β-Ga2O3 (C2/m), Fe on Ga's site next to In on Ga's site by HSE -> net magnetic moment of the defect with charge 0 5 μB, net magnetic moment of the defect with charge -1 4 μB
beta-Si₃N₄, magnesium–oxygen defect pair (Mg(Si)–Oᵢ) by HSE (remark: Mg_Si–O_i(0) can rearrange into a lower defect; Mg_Si–O_i can rearrange into a lower defect; another spin is within 0.1 eV) -> net magnetic moment of the defect with charge 0 0 μB
ordered Hf₀.₅Zr₀.₅O₂ (Pc, no. 7), aluminum–magnesium defect pair (Al(Zr)–Mg(Hf)), modeled as an ordered alloy by HSE (remark: the host may rearrange around Al_Zr–Mg_Hf(0); Al_Zr–Mg_Hf can rearrange into a lower defect) -> net magnetic moment of the defect with charge 0 1 μB
bixbyite In₂O₃ (Ia3̄, no. 206), carbon–titanium defect pair (C(O)–Ti(In)) by HSE (remark: C_O–Ti_In(+7) has rearranged away from the named sites; the host may rearrange around C_O–Ti_In(+7); C_O–Ti_In(+7) may not be converged) -> net magnetic moment of the defect with charge +7 0 μB
monoclinic ZrO2 (P21/c), C on O's site next to Sr on Zr's site by HSE (remark: C_O–Sr_Zr(+4) is lower with its parts further apart; the host may rearrange around C_O–Sr_Zr(+4); C_O–Sr_Zr(+4) may not be converged) -> net magnetic moment of the defect with charge +4 0 μB